As9F in R3 by r2SCAN+rVV10 => net moment m per formula unit 0.00 Bohr magnetons
NiTmSb in F-43m by r2SCAN (remark: other calculations of this phase find no net moment) => magnetic moment per formula unit 1.87 μB
Co2Pd8Ga in C2/m by BEEF-vdW (remark: another spin order may be lower) => total spin moment per formula unit 5.47 μB
ZnCuI3 in C2221 by r2SCAN+rVV10 => net moment per formula unit 0.00 μB
alpha-ThSi2-type LaGe2 by r2SCAN => total spin moment per formula unit 0.00 μB
K6Ti2O7 in P21/c by r2SCAN+rVV10 => total spin moment 0.00 μB/formula unit
BaNaOI in P4/nmm by rev-vdW-DF2 => total spin moment 0.00 μB per formula unit
CaSr2O3 in P-3m1 by r2SCAN => magnetic moment per formula unit 0.00 μB
MoTiVS6 in P3m1 by HSEsol (remark: another spin order may be lower) => magnetic moment 0.99 μB per formula unit
Au4TiHf in P4/mmm by r2SCAN => total magnetic moment per formula unit 0.63 μB
MnMgRbCl6 in C2 by r2SCAN => magnetic moment 4.00 μB/formula unit
Cr5F14 in P4/m by PBE => total magnetic moment per formula unit 0.00 μB
Pb2Cu5Hf8 in Cmmm by SCAN => net moment m per formula unit 0.00 Bohr magnetons
Al2Ga4In2SbAs7 in Pm by r2SCAN+rVV10 => total magnetic moment 0.00 μB per formula unit
Fe3Co4Ga in P4/mmm by r2SCAN => total magnetic moment 14.99 μB per formula unit
RuHf7O16 in P1 by r2SCAN => total spin moment 0.00 μB/formula unit
AuCeSi in P63mc by r2SCAN+SOC (remark: another spin order may be lower) => net moment per formula unit 0.99 μB
ScPd2LiSe2 in I-42d by r2SCAN => total spin moment 0.00 μB/formula unit
MnHf2 in Fd-3m by r2SCAN => total magnetic moment 0.00 μB per formula unit
Ni3TbAs2 in C2/m by r2SCAN (remark: 4f moments left out) => total spin moment 0.00 μB per formula unit
FeSe in Cmme by rev-vdW-DF2 => net moment per formula unit 0.00 μB
MoLa6O12 in R-3 by r2SCAN => total magnetization 0.00 μB per formula unit
Ni8Co4Fe in C2/m by HSE12 => total magnetic moment per formula unit 17.20 μB
Al3Co4Fe in Im-3m by r2SCAN => net moment per formula unit 5.00 μB